{"formula": "Mg2Ga7Al2", "sg": "P-1", "xc": "r²SCAN", "E above hull [meV per atom]": 121, "cohesive energy per atom [eV per atom]": 2.74, "electronic DOS g(EF) [per eV per atom]": 0.35, "Sommerfeld parameter γ from the bare DOS at EF [mJ/(mol K²)]": 9.1, "mass density [g/cc]": 4.68}
{"formula": "Al6Ru5Pt", "sg": "Cmmm", "xc": "PBEsol+DMFT", "Sommerfeld coefficient γ [mJ/(mol K²)]": 18.26}
{"formula": "Ga2AuPdSr", "sg": "I-4m2", "xc": "r²SCAN", "E above hull [meV per atom]": 41, "cohesive energy per atom [eV per atom]": 3.67, "electronic DOS g(EF) [per eV per atom]": 0.40, "Sommerfeld parameter γ from the bare DOS at EF [mJ/(mol K²)]": 4.70, "mass density [g/cc]": 8.45, "ΔHf (incl. SOC) [eV per atom]": -0.679}
{"formula": "non-crystalline GeSbSe (atomic ratio Ge:Sb:Se = 6:24:70)", "xc": "r²SCAN+rVV10", "remark": "a learned potential made the glass", "vibrational contribution to the entropy at 300 K [k_B per atom]": 5.29, "phonon zero-point energy [meV per atom]": 23.5}
{"formula": "Rh5Sc2Si3", "sg": "Cmc2_1", "xc": "r²SCAN", "E above hull [meV per atom]": 42, "cohesive energy per atom [eV per atom]": 5.96, "electronic DOS g(EF) [per eV per atom]": 0.36, "Sommerfeld parameter γ from the bare DOS at EF [mJ/(mol K²)]": 8.5, "mass density [g/cc]": 7.78}
{"formula": "PtV2Se6", "sg": "C2/m", "xc": "r²SCAN+rVV10", "E above hull [meV per atom]": 89, "cohesive energy per atom [eV per atom]": 4.21, "electronic DOS g(EF) [per eV per atom]": 0.21, "Sommerfeld parameter γ from the bare DOS at EF [mJ/(mol K²)]": 4.32, "mass density [g/cc]": 7.01, "ΔHf (incl. SOC) [eV per atom]": -0.623}
{"formula": "PbNi4La", "sg": "Cmmm", "xc": "PBEsol+DMFT", "Sommerfeld coefficient γ [mJ/(mol K²)]": 17.856}
{"formula": "Ti2Co3Mg2", "sg": "R3m", "xc": "PBEsol+DMFT", "Sommerfeld coefficient γ [mJ/(mol K²)]": 43.771}